Computed values

Q: What does r²SCAN give for Y$_{2}$Pt$_{4}$AgGe$_{3}$ (yttrium platinum silver germanide) in P$\bar{4}$m2?
A: The small-sphere absorption in water over the 400–700 nm range is 20 μm²/μm³ and the small-sphere absorption in water over the 700–1350 nm range is 6.9 μm²/μm³.

Q: What does r²SCAN give for ScPS in Pnma?
A: The small-sphere absorption in water over the 400–700 nm range is 5.9 μm²/μm³ and the small-sphere absorption in water over the 700–1350 nm range is 1.9 μm²/μm³.

Q: What does r²SCAN give for ordered Ba$_{0.5}$Ca$_{0.5}$CuAs in P$\bar{3}$m1?
A: The small-sphere absorption in water over the 400–700 nm range is 11 μm²/μm³ and the small-sphere absorption in water over the 700–1350 nm range is 1.3 μm²/μm³.

Q: What does r²SCAN give for IrPt$_{4}$ intermetallic in R$\bar{3}$m?
A: The small-sphere absorption in water over the 400–700 nm range is 9.6 μm²/μm³ and the small-sphere absorption in water over the 700–1350 nm range is 1.6 μm²/μm³.

Q: What does r²SCAN give for La$_{4}$YGa$_{5}$ intermetallic in P4/mmm?
A: The small-sphere absorption in water over the 400–700 nm range is 15 μm²/μm³ and the small-sphere absorption in water over the 700–1350 nm range is 3.5 μm²/μm³.

Q: What does r²SCAN give for Cr$_{2}$MnSi (chromium manganese silicide) in Immm?
A: The small-sphere absorption in water over the 400–700 nm range is 7.7 μm²/μm³ and the small-sphere absorption in water over the 700–1350 nm range is 2.7 μm²/μm³.

Task: estimate the r²SCAN+rVV10 result for PdNTe in P2$_{1}$/c.
Answer: small-sphere absorption in water over the 400–700 nm range 24 μm²/μm³ and small-sphere absorption in water over the 700–1350 nm range 5.1 μm²/μm³

Task: estimate the r²SCAN result for Cu$_{5}$Ag intermetallic in Cmmm.
Answer: small-sphere absorption in water over the 400–700 nm range 30 μm²/μm³ and small-sphere absorption in water over the 700–1350 nm range 0.88 μm²/μm³

Task: estimate the r²SCAN result for ScAu$_{5}$Zn$_{4}$ intermetallic in P4/mmm.
Answer: small-sphere absorption in water over the 400–700 nm range 19 μm²/μm³ and small-sphere absorption in water over the 700–1350 nm range 2.5 μm²/μm³

Q: What does r²SCAN give for Sr$_{3}$Pt$_{2}$Ge$_{4}$ (strontium platinum germanide) in C2/m?
A: The small-sphere absorption in water over the 400–700 nm range is 16 μm²/μm³ and the small-sphere absorption in water over the 700–1350 nm range is 7.0 μm²/μm³.

Task: estimate the r²SCAN result for Ir$_{2}$NbSi (iridium niobium silicide) in Cmcm.
Answer: small-sphere absorption in water over the 400–700 nm range 9.1 μm²/μm³ and small-sphere absorption in water over the 700–1350 nm range 3.0 μm²/μm³

Task: estimate the r²SCAN result for Sc$_{2}$PtAuGa$_{4}$ intermetallic in Amm2.
Answer: small-sphere absorption in water over the 400–700 nm range 13 μm²/μm³ and small-sphere absorption in water over the 700–1350 nm range 4.4 μm²/μm³

Task: estimate the r²SCAN result for Ba2MgAu3 in Fmmm.
Answer: small-sphere absorption in water over the 400–700 nm range 36 μm²/μm³ and small-sphere absorption in water over the 700–1350 nm range 8.7 μm²/μm³

Task: estimate the r²SCAN result for Sr$_{2}$Ga$_{2}$Si (strontium gallium silicide) in C2/m.
Answer: small-sphere absorption in water over the 400–700 nm range 16 μm²/μm³ and small-sphere absorption in water over the 700–1350 nm range 7.0 μm²/μm³

Task: estimate the r²SCAN result for Ti$_{2}$Pd$_{2}$Zn intermetallic in P4/mbm.
Answer: small-sphere absorption in water over the 400–700 nm range 17 μm²/μm³ and small-sphere absorption in water over the 700–1350 nm range 4.0 μm²/μm³

Q: What does r²SCAN give for Y$_{6}$AsS$_{5}$ in C2/m?
A: The small-sphere absorption in water over the 400–700 nm range is 48 μm²/μm³ and the small-sphere absorption in water over the 700–1350 nm range is 3.8 μm²/μm³.

Q: What does r²SCAN give for TaMoNi$_{6}$ intermetallic in Pmm2?
A: The small-sphere absorption in water over the 400–700 nm range is 8.0 μm²/μm³ and the small-sphere absorption in water over the 700–1350 nm range is 3.0 μm²/μm³.

Q: What does r²SCAN give for Nb$_{4}$InC$_{2}$O in P$\bar{6}$m2?
A: The small-sphere absorption in water over the 400–700 nm range is 16 μm²/μm³ and the small-sphere absorption in water over the 700–1350 nm range is 5.8 μm²/μm³.

Task: estimate the r²SCAN result for MnGa4 in Im-3m.
Answer: small-sphere absorption in water over the 400–700 nm range 7.1 μm²/μm³ and small-sphere absorption in water over the 700–1350 nm range 4.2 μm²/μm³

Task: estimate the r²SCAN result for Zr$_{2}$PdPt intermetallic in Amm2.
Answer: small-sphere absorption in water over the 400–700 nm range 16 μm²/μm³ and small-sphere absorption in water over the 700–1350 nm range 5.0 μm²/μm³

Task: estimate the r²SCAN result for Cu$_{2}$AuSnSe$_{4}$ (copper gold tin selenide) in I$\bar{4}$2m.
Answer: small-sphere absorption in water over the 400–700 nm range 13 μm²/μm³ and small-sphere absorption in water over the 700–1350 nm range 12 μm²/μm³

Task: estimate the r²SCAN result for Sc2Cu2Bi in P4/mbm.
Answer: small-sphere absorption in water over the 400–700 nm range 13 μm²/μm³ and small-sphere absorption in water over the 700–1350 nm range 4.9 μm²/μm³

Q: What does r²SCAN give for NiPdGaAl intermetallic in P4mm?
A: The small-sphere absorption in water over the 400–700 nm range is 22 μm²/μm³ and the small-sphere absorption in water over the 700–1350 nm range is 7.7 μm²/μm³.

Task: estimate the r²SCAN result for ZrNb$_{2}$Ru intermetallic in Immm.
Answer: small-sphere absorption in water over the 400–700 nm range 9.5 μm²/μm³ and small-sphere absorption in water over the 700–1350 nm range 3.3 μm²/μm³

Q: What does r²SCAN give for La2Pd3InGa4 in P-4m2?
A: The small-sphere absorption in water over the 400–700 nm range is 23 μm²/μm³ and the small-sphere absorption in water over the 700–1350 nm range is 5.9 μm²/μm³.

Task: estimate the r²SCAN result for VWMn$_{2}$ intermetallic in P4/mmm.
Answer: small-sphere absorption in water over the 400–700 nm range 10 μm²/μm³ and small-sphere absorption in water over the 700–1350 nm range 5.2 μm²/μm³

Task: estimate the r²SCAN result for Mg$_{3}$RhCu$_{2}$ intermetallic in P$\bar{3}$m1.
Answer: small-sphere absorption in water over the 400–700 nm range 21 μm²/μm³ and small-sphere absorption in water over the 700–1350 nm range 3.8 μm²/μm³

Q: What does r²SCAN give for La$_{2}$PdZn$_{4}$Ga$_{3}$ intermetallic in P$\bar{4}$m2?
A: The small-sphere absorption in water over the 400–700 nm range is 17 μm²/μm³ and the small-sphere absorption in water over the 700–1350 nm range is 4.9 μm²/μm³.

Q: What does r²SCAN+rVV10 give for Ba$_{2}$AlSb$_{2}$ (barium aluminum antimonide) in Ibam?
A: The small-sphere absorption in water over the 400–700 nm range is 9.0 μm²/μm³ and the small-sphere absorption in water over the 700–1350 nm range is 7.0 μm²/μm³.

Q: What does r²SCAN give for L21 Co$_{2}$TaAl?
A: The small-sphere absorption in water over the 400–700 nm range is 4.9 μm²/μm³ and the small-sphere absorption in water over the 700–1350 nm range is 3.9 μm²/μm³.

Q: What does r²SCAN give for Nb$_{6}$SbTe in Pm$\bar{3}$?
A: The small-sphere absorption in water over the 400–700 nm range is 9.2 μm²/μm³ and the small-sphere absorption in water over the 700–1350 nm range is 3.2 μm²/μm³.

Q: What does r²SCAN give for Ni$_{6}$IrPt intermetallic in P4/mmm?
A: The small-sphere absorption in water over the 400–700 nm range is 12 μm²/μm³ and the small-sphere absorption in water over the 700–1350 nm range is 3.3 μm²/μm³.